First-principles data

According to DFT (r2SCAN), 3C-SiC in F-43m, cubic (temperature: 300, carriers: electrons, doping: 19) has a longitudinal modulus used as AMSET input of 498 GPa. According to r2SCAN+rVV10, SeO2 in P42/mbc has an electron density-of-states effective mass of 1.5 m_0, a N_C (300 K) of 4.5e+19 cm^-3, a CB1–CB2 separation of 0.00 eV, a hole eff. mass of 1.7 m_0, an effective hole mass for density of states calculations of 2.7 m_0 and a VB effective density of states at 300 K of 1.1e+20 cm^-3. According to r2SCAN+rVV10, the (010) surface of SnSO4 in P-1 (ending in O over O and Sn) has a vertical relaxation of surface oxygen (negative towards the centre of the slab) of -0.07 Å. At the hybrid DFT (HSE06) level, LiMgIn3P4 in I222, orthorhombic shows a calculated VBM–CBM gap of 1.77 eV. According to r2SCAN+rVV10, C4H7KO6 in Cc, monoclinic has an energy separation between the two highest valence bands of 0.00 eV. According to r2SCAN with HSE06 band edges, Mg on Li's site in Li3DySb2 in P-3m1 (site 2d at 1/3 2/3 0.15) (remark: 4f levels left out) has an ε(+1/0) − E_v of 0.12 eV and an E_c − ε(+1/0) of 0.01 eV. According to DFT (r2SCAN), Ba6PtAu5 in Cmmm, orthorhombic has a DOS at E_F of 0.75 per eV per atom. At the r2SCAN+rVV10 level, C24H26CuO4 in P-1, triclinic shows an average volume per atom of 8.8 A^3/atom. According to r2SCAN with HSE06 band edges, N on Al's site in GaAl7N8 in Cm (site 4b at 0.25 0.25 0.5) (remark: further charges may be stable) has a ZPL position for hole capture by a center of charge -1 of 2.77 eV, a lattice reorganization energy λ (h⁺ capture, initial q = -1) of 0.97 eV, a mean energy of the phonons coupled to hole capture by a centre of charge -1 of 64 meV, a classical energy barrier for hole capture by multiphonon emission at charge -1 of 0.82 eV, a peak photon energy emitted if hole capture by the -1 charge state is radiative of 1.79 eV and a photoluminescence linewidth at 300 K for recombination of a valence-band hole with the defect in charge state -1 of 0.64 eV. At the hybrid DFT (HSE06) level, FeCd2Ag in P4/mmm, tetragonal ((001) in-plane biaxial strain of +3%) (remark: doubtful) shows an average volume per atom of 18.6 A^3/atom. According to hybrid DFT (HSE06), Cs2CaZn2S4 in C2/m, monoclinic (uniaxial strain ε = +1% along [010]) has a longest center-to-vertex distance in the Zn coordination polyhedron of 2.445 Å and an average strain perpendicular to the loading direction of -0.230 %. According to r2SCAN+rVV10, AgGaIBr3 in P1, triclinic has an energy separation between the two highest valence bands of 0.04 eV. At the r2SCAN+rVV10 with HSE06 band edges level, Cmc21 ZrGeTe4(010) on P-3m1 MgAl2C2(10-11) shows a valence-band offset (film minus the substrate) of -0.0573 eV and a conduction-band offset (film minus the substrate) of -1.95 eV. According to DFT (r2SCAN), Cu9Au2Ge in P4/mmm has a DOS at E_F of 0.30 per eV per atom. At the DFT (r2SCAN) level, Zr2PdSi2 in C2/m, monoclinic shows an interband contribution to ε_2 at 0.5 eV of 62, an interband contribution to ε_2 at 0.75 eV of 37, an interband contribution to ε_2 at 1 eV of 27, an interband contribution to ε_2 at 1.25 eV of 27, an interband contribution to ε_2 at 1.5 eV of 25 and an interband contribution to ε_2 at 2 eV of 21. According to hybrid DFT (HSE06), F on S's site in As2Se2S in C2/m has an ε(+1/-1) − E_v of 0.77 eV and an E_c − ε(+1/-1) of 0.34 eV. According to r2SCAN+rVV10, Cu2CrSe4 in P-42m, tetragonal has an energy above the convex hull of 152 meV/atom, a cohesive energy (E_coh) of 3.55 eV atom⁻¹ and a density ρ of 5.27 g/cm3. According to r2SCAN+rVV10, HfGe4Bi5 in Pm, monoclinic has a DOS at the Fermi level of 0.23 per eV per atom. At the r2SCAN+rVV10 level, C2H8N6O2 in Pna21, orthorhombic shows a hole effective mass along b of 9.6 m_0, a c-axis hole effective mass of 20 m_0 and an effective mass of holes in the a direction of 45 m_0. At the r2SCAN+U level, Tl2NiSnO6 in C2, monoclinic shows a formation energy from the elements of -1.22 eV atom⁻¹. At the r2SCAN+U shifted to the HSE06 gap level, Li5FeF8 in Cmmm, orthorhombic shows a real part of the refractive index for E ∥ a at 589 nm of 1.44, a refractive index n_b at 589 nm of 1.44 and a refractive index along the c axis at 589 nm of 1.46. According to DFT (r2SCAN), Sc2MgInN in P4/mmm, tetragonal has a lightness (L*) of 73, an a* of -3, a CIE 1976 b* coordinate of 0.00 and a C* of 3. According to r2SCAN+rVV10 shifted to the HSE06 gap, Na3Tm2SbTe6 in C2/m, monoclinic has a refractive index at 589 nm normal to the ab plane of 3.16, a refractive index n_b at 589 nm of 3.70 and a real part of the refractive index for E ∥ a at 589 nm of 3.72. According to DFT (r2SCAN), TiZn5 in Cmmm, orthorhombic has a modulus of rigidity of 56.8 GPa, a Young's modulus E of 144 GPa, a Poisson ratio of 0.27, a density ρ of 7.18 g/cm3, a bulk modulus of 104 GPa and an elastic anisotropy (universal index) of 0.55.